Within PET-MAD, in a cluster expansion on structures that the potential relaxed and DFT didn't, defect chalcopyrite CdGa2Te4 (pair: Cd Ga) is found to have a disordering temperature by a learned potential's cluster expansion of 800 K, a temperature of full disorder by a learned potential's cluster expansion of 910 K, a share of antisites at 1000 K by a learned potential's cluster expansion of 64.7 % and an ordering energy by a learned potential's cluster expansion of 24 meV per atom.